Calculated properties

## Pd1 Si1 Te1 [F-43m]
DFT-HSE06 results
min. optical phonon freq. at Γ (imag. as negative): 122.2 cm-1